When the rhombohedral Sb2TeSe2 (0001)/rhombohedral B (01-12) interface is calculated with r2SCAN+rVV10 with HSE06 band edges, the conduction-band offset (film minus the substrate) is -1.40 eV. When the hexagonal MoS2 (0001)/4H SiC (0001)A interface is calculated with r2SCAN+rVV10 (remark: this method missed its lab check), the conduction-band offset (film minus the substrate) is -1.01 eV.